DFT results

magnesium cobalt oxide MgCoO2 (P4/mmm, tetragonal) / rigid-ion Morse (force field) / unit cell volume 42.62 Å³ / number of formula units Z 1 / volume per atom 10.66 Å³
Zr5In2C3 (R-3m) / r²SCAN / unit cell volume (hexagonal axes, Z = 3) 520.5 Å³
In4Se5S3 (Cm, monoclinic) / r2SCAN+D3(BJ) / unit-cell volume 594.9 Å³ / number of atoms in the cell 24
intermetallic TaPt2 (I4/mmm, tetragonal) / PET-MAD-S 1.6 (machine-learned potential) / unit cell volume 97.21 Å³ / number of formula units Z 2
GaSe2 (P1) / HSE / volume of the unit cell 160.8 Å³ / number of formula units Z 2 / volume per atom 26.80 Å³
Cd5S4Se (Imm2) / r²SCAN / unit-cell volume 522.1 Å³ / number of formula units Z 2
calcium scandium oxide CaSc2O4 (Fd-3m, cubic) / MACE-MPA-0+D3(BJ) (machine-learned potential) / volume of the conventional unit cell 748.0 Å³ / number of atoms in the cell 56
Sn2PbO6 (Cm) / r²SCAN / unit cell volume 240.9 Å³ / number of formula units Z 2 / volume per atom 13.38 Å³
Sc2Se2Te (R-3m, rhombohedral) / LDA / volume of the conventional unit cell (hexagonal axes, 15 atoms) 366.5 Å³
strontium titanium oxide SrTiO3 (P4mm, tetragonal) / AM05 / unit cell volume 59.50 Å³ / number of atoms in the cell 5
magnesium silver gold antimonide Mg4Ag3AuSb4 (P-43m, cubic) / GGA-PBEsol / unit cell volume 270.3 Å³ / number of atoms in the cell 12
zinc gallium oxide ZnGa2O4 (R-3, rhombohedral) / r²SCAN / unit cell volume (hexagonal axes, 126 atoms) 1654 Å³
iron bromide FeBr3 (R-3, rhombohedral) / r2SCAN+U+rVV10 / cell volume V (hexagonal axes) 659.3 Å³ / number of atoms in the cell 24
indium gallium aluminum phosphide InGa3Al2P6 (P3m1, trigonal) / OFR2 / unit-cell volume (12 atoms) 252.4 Å³
barium zinc antimonide BaZn2Sb2 (Pnma, orthorhombic) / r2SCAN+rVV10 / unit cell volume (20 atoms) 547.6 Å³
sodium phosphide NaP (P4/mmm, tetragonal) / GGA-PBEsol / volume of the unit cell 34.00 Å³ / number of atoms in the cell 2 / volume per atom 17.00 Å³
thallium silver aluminum fluoride Tl2AgAlF6 (Fm-3m, cubic) / HSE / unit-cell volume 635.6 Å³ / number of atoms in the cell 40
AgHg2AlSe4 (I-42m) / r2SCAN+rVV10 / unit cell volume 424.8 Å³ / number of formula units Z 2
CaIr2SiPb (I4mm, tetragonal) / HSE12s / cell volume (10 atoms) 195.7 Å³
Rb3RhH6 (Fm-3m) / PET-OMat-S (machine-learned potential) / unit cell volume 678.3 Å³ / number of formula units Z 4
K2NiF4-type ZnK2F4 / r2SCAN0 / conventional cell volume (Z = 2) 210.4 Å³ / volume per atom 15.03 Å³
intermetallic TiRe (Cmmm, orthorhombic) / PET-MAD-S 1.6 (machine-learned potential) / conventional cell volume 60.84 Å³ / number of atoms in the cell 4 / volume per atom 15.21 Å³
ReVS3Se (P3m1, trigonal) / LDA (remark: doubtful) / conventional cell volume 99.40 Å³ / number of atoms in the cell 6
CsAu5Ga9 (P63/mmc) / r²SCAN / unit-cell volume 624.9 Å³ / number of atoms in the cell 30